First-principles data

Crystal & Space group & System & Method & Result & experiment \\
\hline
Ag4SnF10 & I4/m & - & HSE06 & calculated least direct gap 0.50 eV & - \\
yttrium orthoaluminate & No. 62 & - & r2SCAN & calculated least direct gap 6.27 eV & - \\
calcium cyanamide & No. 166 & - & r2SCANh & calculated least direct gap 5.50 eV; density 2.30 g/cm³ & density = 2.29 g/cm³ (trigonal, 293 K) \\
Rb2YAcSe4 & No. 10 & - & HSE06 & calculated least direct gap 2.97 eV; calculated band gap with spin-orbit coupling 2.79 eV; calculated least direct gap with spin-orbit coupling 2.81 eV & - \\
Bi2PdHfO6 & P21/c & - & r2SCAN+rVV10 & calculated least direct gap 1.09 eV & - \\
Ag2HgSiSe4 & No. 121 & - & HSE06 & calculated least direct gap 1.00 eV; calculated band gap with spin-orbit coupling 0.92 eV & - \\
CoReO4 & No. 12 & - & HSE06 & calculated least direct gap 2.01 eV; density 8.07 g/cm³; energy above competing phases 41 meV/atom & - \\
LiTiVO4 & Cmcm & - & HSE06 & calculated least direct gap 2.65 eV & - \\
orthorhombic yttrium orthoferrite & - & r2SCAN+U relaxed structure & LC-ωPBE & calculated least direct gap 8.92 eV & band gap = 2.6 eV (n-type electrode) \\
Fr2Fe2Cl7 & No. 8 & - & HSE06 & calculated least direct gap 2.18 eV; calculated band gap with spin-orbit coupling 2.13 eV & - \\
BaAg2Se2 & No. 139 & - & r2SCAN+rVV10 & calculated least direct gap 1.31 eV & - \\
Mg3BeSe4 & No. 121 & - & HSE06 & calculated least direct gap 3.73 eV; density 3.47 g/cm³ & - \\